First-principles data

post-perovskite calcium iridate, (130) surface plane by r2SCAN meta-GGA → r2SCAN E_ads(H2, molecular) -0.66 eV